Simulation summary

We ran r2SCAN+rVV10 on Rb3Dy3US8 in R-3m and found that its S 3p electron count per atom (filled states) is 4.8 and its occupied S 3p band centre relative to the VBM is -2.82 eV.
When RbF·H2O in Pnma is calculated with r²SCAN, the V/N is 13.8 Å³/atom.
We ran r²SCAN on BaO3 in Aea2 and found that its maximum thickness-shear electromechanical coupling coefficient k² is 9.7 %, its largest thin-film piezoelectric coefficient e31,f is 0.72 C/m² and its largest energy harvesting figure of merit e31,f²/ε is 7.6 GPa.
We ran r²SCAN on RuBiSr2O6 in C2/m and found that its convex hull distance ΔE_hull is 35 meV per atom, its E_coh is 4.95 eV atom⁻¹, its density is 6.75 g/cm3 and its formation enthalpy with spin-orbit coupling is -1.978 eV atom⁻¹.
We ran r²SCAN on PdNiTe2 in P-1 and found that its density of states at the Fermi level with spin-orbit coupling is 0.48 per eV per atom.
We ran HSE06 on Rh2ZrSr in P4/mmm (remark: without LO-TO splitting) and found that its maximum zone-center phonon frequency (no LO-TO splitting) is 216 1/cm.
We ran r²SCAN on Mg2HfNi9 in R-3m and found that its ρ × λ (worst axis) is 16.1 ×10⁻¹⁶ Ω m² and its degree of transport spin polarisation is 19 %.
We ran r²SCAN on Am8Sb3O8 in C2/m and found that its net magnetic moment μ is 2.55 Bohr magnetons per atom.
We ran r²SCAN on La2RuPt3Al4 in P-4m2 and found that its imaginary part of the interband dielectric function at 0.5 eV is 52, its imaginary part of the interband dielectric function at 0.75 eV is 45, its imaginary part of the interband dielectric function at 1 eV is 37, its imaginary part of the interband dielectric function at 1.25 eV is 28, its imaginary part of the interband dielectric function at 1.5 eV is 23 and its imaginary part of the interband dielectric function at 2 eV is 18.
We ran r2SCAN with HSE06 band edges on N_S in Ni3Ta2S8 in Pbam (Wyckoff site 4g, x = 0.01, y = 0.85, z = 0) and found that its transition level (+1/−1) above Ev is 0.40 eV and its transition level (+1/−1) below Ec is 0.68 eV.
We ran PBEsol on IrNb3 in Pm-3n and found that its DOS near EF (about ±0.4 eV) is 0.760 states/eV per atom.
When NaEuFeH6 in F-43m is calculated with r²SCAN, the H 1s electron count per atom (filled states) is 1.2 and the occupied H 1s band centre relative to the VBM is -3.95 eV.
When InRh6U in P4/mmm is calculated with r²SCAN, the avg. Bader charge (U) is 1.46 e, the avg. Bader charge (Rh) is -0.38 e and the avg. Bader charge (In) is 0.80 e.
We ran HSE06 on a sheet of CrSeI in P21/m (1 layer) and found that its reciprocal of the direction-averaged inverse hole effective mass is 0.627 m_0 and its maximum spin magnetic moment on a single atom is 3.196 Bohr magnetons.
We ran r2SCAN+rVV10 with HSE06 band edges on V_Ge in K4GeSe4 in P-43n (Wyckoff 6c, x = 0.25, y = 0.5, z = 0) (remark: further charges may be stable) and found that its emission FWHM at 300 K for electron capture in charge state +1 is 0.45 eV.
When Ba2In2O5 (100) [Ima2] on KCl (100) [Fm-3m] is calculated with r2SCAN+rVV10, the minimum interfacial distance is 2.44 Å.